- AgSn₂GeTe₄ in P2/m, tin-119 Mössbauer spectra: r2SCAN+rVV10 site-averaged isomer shift δIS (CaSnO₃ or SnO₂ reference) 3.10 mm/s
- PrSn₂ in Cmmm, tin-119 Mössbauer spectra: r2SCAN meta-GGA site-averaged isomer shift δIS (CaSnO₃ or SnO₂ reference) 2.24 mm/s